Calculated properties

Compound & Symmetry & Theory & Remark & Result \\
\hline
Hf$_2$MoNi & P4/mmm, tetragonal & r²SCAN & - & volume of the conventional unit cell 68.06 Å³; number of atoms in the cell 4 \\
AlAsIn$_3$P$_3$ & Amm2, orthorhombic & HSE & - & volume of the conventional unit cell 399.0 Å³; number of formula units Z 2 \\
C$_2$H$_{10}$N$_2$OSe$_3$W & P2$_1$/c, monoclinic & rVV10 & - & volume of the conventional unit cell (76 atoms) 944.6 Å³; volume per atom 12.43 Å³ \\
CdMgS$_2$ & R$\bar{3}$m, rhombohedral & r²SCAN+D3(BJ) & - & volume of the conventional unit cell (hexagonal axes) 283.7 Å³; number of formula units Z 3 \\
CrHfO$_5$ & P2$_1$, monoclinic & r²SCAN+rVV10 & - & volume of the conventional unit cell 345.2 Å³; number of atoms in the cell 28 \\
Rh2ZnPdBi8 & I4/mmm & HSE & - & volume of the conventional unit cell 619.5 Å³; number of formula units Z 2 \\
Ge$_3$K$_2$LiRbSi & P2$_1$2$_1$2$_1$, orthorhombic & r²SCAN & - & volume of the conventional unit cell 961.6 Å³; number of formula units Z 4 \\
Mo$_2$RuTi & Immm, orthorhombic & r²SCAN & - & volume of the conventional unit cell 120.6 Å³; number of formula units Z 2 \\
Ge$_{11}$Mg$_4$Se$_{24}$Sn & P312, trigonal & r²SCAN+rVV10 & - & volume of the conventional unit cell 965.6 Å³; number of atoms in the cell 40 \\
O$_6$PbSr$_2$Ti & P4/mmm, tetragonal & DFT-LDA & - & volume of the conventional unit cell 133.3 Å³; number of atoms in the cell 10 \\
InRu$_2$Sb$_5$ & Cc, monoclinic & r²SCAN+rVV10 & - & volume of the conventional unit cell 740.8 Å³; number of atoms in the cell 32 \\
AlGa$_2$In$_3$Sb$_6$ & C222, orthorhombic & PET-OMAD-S (machine-learned potential) & - & volume of the conventional unit cell (Z = 2) 758.0 Å³ \\
AgF$_6$Ru & P4$_2$/mcm, tetragonal & r²SCAN+rVV10 & - & volume of the conventional unit cell (16 atoms) 214.6 Å³ \\
Au$_7$Cu & Fmmm, orthorhombic & HSE12s & - & volume of the conventional unit cell 544.9 Å³; number of atoms in the cell 32; volume per atom 17.03 Å³ \\
NiRhSe6 & P-1 & r²SCAN & - & volume of the conventional unit cell 184.2 Å³; number of formula units Z 1 \\
SSb$_2$Te$_2$ & R3m, rhombohedral & PBE+D3 & - & volume of the conventional unit cell (hexagonal axes) 445.2 Å³; number of formula units Z 3 \\
CNZr$_2$ & P3m1, trigonal & HSE & - & volume of the conventional unit cell (12 atoms) 148.8 Å³ \\
CaSe$_3$Sr$_2$ & Cmcm, orthorhombic & r²SCAN & - & volume of the conventional unit cell 710.2 Å³; number of atoms in the cell 24 \\
CN$_4$Nb$_4$Ti & P3m1, trigonal & r²SCAN & - & volume of the conventional unit cell (Z = 1) 107.7 Å³ \\
BiCsNa$_2$ & Fm$\bar{3}$m, cubic & r²SCAN+rVV10 & - & volume of the conventional unit cell (Z = 4) 534.9 Å³ \\
Au$_3$Si & Pm$\bar{3}$m, cubic & OFR2 & - & volume of the conventional unit cell 67.35 Å³; number of atoms in the cell 4 \\
CoV$_5$ & Cmmm, orthorhombic & PET-OMat-S (machine-learned potential) & - & volume of the conventional unit cell 153.7 Å³; number of formula units Z 2; volume per atom 12.81 Å³ \\
rock-salt AlAs & Fm$\bar{3}$m, cubic & MACE-MPA-0 (machine-learned potential) & - & volume of the conventional unit cell 146.8 Å³; number of formula units Z 4 \\
FeH$_6$Li$_2$Mg & P$\bar{3}$m1, trigonal & r²SCAN & - & volume of the conventional unit cell (Z = 1) 94.10 Å³; volume per atom 9.410 Å³ \\
AgIn$_2$NaSe$_4$ & I$\bar{4}$, tetragonal & r²SCAN+rVV10 & - & volume of the conventional unit cell (16 atoms) 460.2 Å³ \\
In7N3P3As & Imm2 & GGA-PBEsol & - & volume of the conventional unit cell 586.9 Å³; number of atoms in the cell 28 \\
BiInNb$_6$ & Pm$\bar{3}$, cubic & MACE-MPA-0 (machine-learned potential) & - & volume of the conventional unit cell 154.1 Å³; number of atoms in the cell 8; volume per atom 19.27 Å³ \\
KMnS2 & I-4m2 & GGA-PBEsol & not the ground state & volume of the conventional unit cell 176.3 Å³; number of formula units Z 2 \\
NbV3 & P4/nmm & r²SCAN & - & volume of the conventional unit cell (Z = 2) 115.9 Å³; volume per atom 14.49 Å³ \\
Cl$_4$KRbRuSe$_2$ & I$\bar{4}$m2, tetragonal & r²SCAN & - & volume of the conventional unit cell (18 atoms) 480.2 Å³ \\
Au$_3$BaO$_6$Sr$_2$ & C2/m, monoclinic & HSE & - & volume of the conventional unit cell 506.3 Å³; number of formula units Z 2; volume per atom 21.10 Å³ \\
AsCa$_2$MgP & Cmc2$_1$, orthorhombic & WC & - & volume of the conventional unit cell 484.3 Å³; number of formula units Z 4 \\